At the AM05 level, Li2Pb5 [P4/mbm] shows a conventional cell volume of 373.7 Å³ and a number of formula units Z of 2.

According to GGA-PBE, LaNdBi2 intermetallic [R-3m] has a unit cell volume (hexagonal axes, Z = 3) of 434.6 Å³.

According to r2SCAN meta-GGA, Zn2GaPN4 [I-4] has a volume of the unit cell (Z = 2) of 169.7 Å³.

At the r2SCAN meta-GGA level, YIn2N3 [R3m] shows a unit cell volume (hexagonal axes, 36 atoms) of 557.6 Å³.

According to PET-OMat-S (machine-learned potential), Co6CuRuAl4 [I4mm] has a volume of the conventional unit cell (Z = 2) of 288.6 Å³.

According to r2SCAN+rVV10, Y2ICl2 [C2/m] has a volume of the conventional unit cell (Z = 4) of 576.4 Å³.

At the GGA-PBEsol level, RbCsZn2P2 (rubidium cesium zinc phosphide) [P-3m1] shows a conventional cell volume (6 atoms) of 158.4 Å³ and a volume per atom of 26.40 Å³.

According to PBE+U, K2MgCrF7 [Imma] has a unit cell volume of 649.4 Å³, a number of formula units Z of 4 and a volume per atom of 14.76 Å³.